First-principles data

BeCN2 [I-42d], Fe-for-Be substitution, in equilibrium with the phases into which the crystal would decompose; r2SCAN with HSE06 band edges; formation energy with Fermi level at valence band top (charge +1): -0.70 eV; formation energy with Fermi level at valence band top (charge 0): 1.02 eV; formation energy with Fermi level at valence band top (charge -1): 5.03 eV; formation energy with Fermi level at valence band top (charge -2): 9.86 eV; formation energy with Fermi level at valence band top (charge -3): 14.79 eV; formation energy with Fermi level at valence band top (charge -4): 21.04 eV
ordered Mg0.25Cd0.75S [P-43m], vanadium-for-Mg substitution, in the growth that favours it most; r2SCAN+rVV10 with HSE06 band edges; formation energy with Fermi level at valence band top (charge +3): -1.13 eV; formation energy with Fermi level at valence band top (charge +2): -1.18 eV; formation energy with Fermi level at valence band top (charge +1): -0.87 eV; formation energy with Fermi level at valence band top (charge 0): 1.27 eV; formation energy with Fermi level at valence band top (charge -1): 4.84 eV
In2MoO6 [P42/mnm], native O interstitial, in the growth that favours it most; r2SCAN with HSE06 band edges (remark: further charges may be stable); formation energy with Fermi level at valence band top (charge 0): 2.87 eV; formation energy with Fermi level at valence band top (charge -1): 5.37 eV; formation energy with Fermi level at valence band top (charge -2): 6.99 eV
sphalerite-type cadmium(II) selenide, Ni-for-Cd substitution, in the growth that favours it most; r2SCAN+rVV10 with HSE06 band edges; formation energy with Fermi level at valence band top (charge +2): 1.24 eV; formation energy with Fermi level at valence band top (charge +1): 0.51 eV; formation energy with Fermi level at valence band top (charge 0): 0.66 eV; formation energy with Fermi level at valence band top (charge -1): 2.36 eV
scandium(III) iodide [R-3], Li interstitial, in the growth that favours it most; r2SCAN+rVV10 with HSE06 band edges (remark: further charges may be stable); formation energy with Fermi level at valence band top (charge +1): -2.35 eV; formation energy with Fermi level at valence band top (charge 0): 0.10 eV
ordered Ga0.5Al1.5O3 [P-1], H interstitial, in the growth that favours it most; r2SCAN with HSE06 band edges; formation energy with Fermi level at valence band top (charge +1): -1.85 eV; formation energy with Fermi level at valence band top (charge -1): 6.72 eV
In7GaO12 [C2/c], Ga vacancy, in the growth that favours it most; r2SCAN with HSE06 band edges; formation energy with Fermi level at valence band top (charge +2): 4.01 eV; formation energy with Fermi level at valence band top (charge +1): 4.81 eV; formation energy with Fermi level at valence band top (charge 0): 6.38 eV; formation energy with Fermi level at valence band top (charge -3): 11.35 eV
Na2SiO2(OH)2·4H2O [P-1], native H interstitial, in the growth that favours it most; r2SCAN+rVV10 with HSE06 band edges; formation energy with Fermi level at valence band top (charge +1): -2.21 eV; formation energy with Fermi level at valence band top (charge -1): 6.02 eV